Computed values

According to r2SCAN, monoclinic Sc2BaSi3O10 (P21/m, no. 11) has a total magnetic moment per formula unit of 0.00 μB.

At the r2SCAN level, CuPtF6 (Cc) shows a total magnetic moment per formula unit of 1.00 μB.

At the r2SCAN level, rhombohedral WSn2MgO6 (R3, no. 146) shows a total magnetic moment per formula unit of 0.00 μB.

At the r2SCAN level, tetragonal MgLi2OF2 (I4/mmm, no. 139) shows a total magnetic moment per formula unit of 0.00 μB.

At the r2SCAN level, Ta3O (R-3c) shows a total magnetic moment per formula unit of 0.00 μB.

At the r²SCAN+U level, α-V2Mg2O7 shows a total magnetic moment per formula unit of 0.00 μB.

According to r2SCAN, orthorhombic Sc6AgS4 (Cmcm, no. 63) has a total magnetic moment per formula unit of 0.00 μB.

At the r2SCAN level, orthorhombic Cu2Tl2CsF7 (Immm, no. 71) shows a total magnetic moment per formula unit of 0.00 μB.

According to r²SCAN+rVV10, farringtonite Mg3P2O8 (P21/c, no. 14) has a total magnetic moment per formula unit of 0.00 μB.

At the HSE06 level, rhombohedral NiMnF6 (R-3, no. 148) shows a total magnetic moment per formula unit of 5.00 μB.

At the r²SCAN+D4 level, beta-P4S5 shows a total magnetic moment per formula unit of 0.00 μB.

According to r2SCAN, tetragonal InZrY2O (P4/mmm, no. 123) has a total magnetic moment per formula unit of 0.00 μB.

At the PBEsol level, trigonal CrPb2Se2Te (P3m1, no. 156) (remark: another spin order may be lower) shows a total magnetic moment per formula unit of 3.21 μB.

At the r²SCAN+rVV10 level, Zr3Cu2O (P4132) (remark: the magnetic order is undecided) shows a total magnetic moment per formula unit of 0.43 μB.

According to r2SCAN, monoclinic Ga3Mn6V (P21/m, no. 11) has a total magnetic moment per formula unit of 11.33 μB.

At the r2SCAN level, hexagonal Cu7Pd6 (P63/mmc, no. 194) shows a total magnetic moment per formula unit of 0.00 μB.

According to HSE06, cubic Cu3CrTe4 (P-43m, no. 215) (remark: other calculations of this phase find no net moment) has a total magnetic moment per formula unit of 1.49 μB.

At the r2SCAN level, EuGdAlO4 (I4mm) shows a total magnetic moment per formula unit of 0.01 μB.

At the HSE06 level, rhombohedral CaZnC2O6 (R32, no. 155) shows a total magnetic moment per formula unit of 0.00 μB.

According to r2SCAN, HgPb5 (P-62m) has a total magnetic moment per formula unit of 0.00 μB.

According to r2SCAN, orthorhombic HfAu2MgO4 (Pbcm, no. 57) has a total magnetic moment per formula unit of 0.00 μB.

At the r²SCAN+rVV10 level, monoclinic Bi3Lu5S12 (C2, no. 5) shows a total magnetic moment per formula unit of 0.00 μB.

According to r²SCAN+rVV10, orthorhombic PtKRb2Ge4 (Pmmn, no. 59) has a total magnetic moment per formula unit of 0.00 μB.

At the PBE+U level, orthorhombic NiPd2F6 (Cmce, no. 64) (remark: another spin order may be lower) shows a total magnetic moment per formula unit of 2.00 μB.

At the PBEsol level, trigonal Hf3FeMn2Sb6 (P-31m, no. 162) (remark: another spin order may be lower) shows a total magnetic moment per formula unit of 7.80 μB.

At the HSE06 level, Fe5As (Cmmm) (remark: doubtful: it relaxed to a cell whose proportions differ from the given one's by over 8%) shows a total magnetic moment per formula unit of 15.16 μB.

According to r2SCAN, NbNi4Ga4 (P63/mmc) has a total magnetic moment per formula unit of 0.00 μB.

At the r²SCAN+rVV10 level, tetragonal CuBiOTe (P4/nmm, no. 129) shows a total magnetic moment per formula unit of 0.00 μB.

According to r2SCAN, hexagonal Al2Ni2ScSi (P6/mmm, no. 191) has a total magnetic moment per formula unit of 0.00 μB.

According to r²SCAN+rVV10, tetragonal AlPO4 (I-4, no. 82) has a total magnetic moment per formula unit of 0.00 μB.

At the r2SCAN level, hexagonal Zr3HfMg2N6 (P63/mmc, no. 194) shows a total magnetic moment per formula unit of 0.00 μB.

According to PBEsol, orthorhombic TaVO4 (Cmmm, no. 65) (remark: other calculations of this phase find no net moment) has a total magnetic moment per formula unit of 1.95 μB.